Simulation summary

Formula & Symmetry & Case & experiment & Functional & Remark & Result \\
\hline
orthorhombic Sn₃UPm & No. 51 & - & - & r²SCAN & 4f moments left out & net moment 0.0 μB/atom \\
IrSbAs & P21/c & - & - & r²SCAN & - & mean Bader charge (Ir) -0.56 e; mean Bader charge (Sb) 0.61 e; mean Bader charge (As) -0.04 e \\
monoclinic TaMnSr₂O₆ & No. 12 & - & - & r2SCAN+U & - & largest spin moment within a sphere 3.31 μB \\
monoclinic Ti₂La₂O₇ & No. 4 & - & - & r²SCAN & - & largest longitudinal e 4.24 C/m²; largest longitudinal d 21.7 pC/N; largest shear d 21.3 pC/N; size of hydrostatic d 12.3 pC/N; largest longitudinal g 39.7 mV m/N; largest thickness coupling k2 14.3 % \\
hexagonal MoWSe₂S₂ & No. 187 & Re-on-W substitution & - & r2SCAN+rVV10 with HSE06 band edges & - & transition level above valence band (+1/0) 0.81 eV; transition level below conduction band (+1/0) 0.44 eV \\
monoclinic RuPtLi₄O₆ & No. 5 & - & - & r²SCAN & - & net moment 0.0 μB/atom \\
KClF6 & R-3 & +2.25% uniaxial strain along [11-20], other dimensions held & - & LDA & - & calculated band gap 3.3 eV \\
NaCl-type TmS & - & - & ordered moment 4 μB (for Tm) & SOGGA & - & mean Fermi velocity 0.442 10⁵ m/s; spin polarisation near the Fermi level -96.21 %; largest spin moment on one atom 1.224 μB \\
Li2Sc2Pd2PbSn & P-4m2 & - & - & r²SCAN & - & nearest neighbours (Pd–Sn) 2.79 Å; nearest neighbours (Sc–Pd) 2.79 Å; nearest neighbours (Li–Sc) 2.81 Å; nearest neighbours (Li–Pb) 2.85 Å \\
CaSnS2F & P4/nmm & - & - & r2SCAN+rVV10 & - & wavelength (dip in reflectance) 480 nm; reflectance (dip in reflectance) 12 % \\
M-TaYO₄ & - & Y on the Ta site & - & r2SCAN with HSE06 band edges & further charges may be stable & emission width at 300 K (electron capture at charge -1) 0.64 eV \\
tetragonal CoYC & No. 131 & double counting: fixed, bands: r2scan, kelvin: 600 & CoYC (P42/mmc): band gap 0 eV (a metal, no gap) & r2SCAN+DMFT at 600 K with a fixed double counting, paramagnetic & - & paramagnet's gap by DMFT 0.0 eV; paramagnet's largest lasting local moment along one axis by DMFT 0.44 μB; largest instantaneous local moment along one axis by DMFT 1.46 μB \\